DFT results

- HfTi2C3 (P-3m1): DFT-PBEsol elastic constant C33 480.1 GPa, elastic constant C44 195.0 GPa, Drude plasma energy (mean over directions) 3.591 eV, Drude plasma energy (in the basal plane) 3.512 eV, Drude plasma energy (along c) 3.744 eV, resistivity times mean free path, ρλ (mean over directions) 24.19 10⁻¹⁶ Ω m²
- MgZnO2 (P3m1), -2% biaxial strain in the (0001) plane: DFT-PBEsol elastic constant C33 214.7 GPa, elastic constant C44 35.74 GPa, energy relative to the unstrained cell 6.658 meV/atom, mean in-plane stress, positive in tension -4.233 GPa, Poisson's ratio (Hill average) 0.369, longitudinal speed of sound in a polycrystal 6.772 km/s